We ran r²SCAN on SrIr2GeSi (P4/nmm) and found that its density of states at the Fermi level with spin-orbit coupling is 0.44 per eV per atom.

When BeCu3S4 (P-43m) is calculated with r²SCAN, the DOS near EF (about ±0.2 eV) is 0.536 states/eV per atom, the Hill-averaged shear modulus GH is 33.22 GPa, the Young's modulus (Voigt–Reuss–Hill average) is 89.03 GPa, the single-crystal elastic constant C11 is 124.4 GPa, the single-crystal elastic constant C12 is 76.82 GPa and the single-crystal elastic constant C44 is 41.56 GPa.